Task: estimate the LDA result for trigonal CuInSe2 (copper indium selenide) (No. 156).
Answer: cell volume V (4 atoms) 94.35 Å³ and volume per atom 23.59 Å³

Task: estimate the PBEsol result for Sn2GeS3 (P-3m1).
Answer: cell volume V 135.5 Å³ and number of formula units Z 1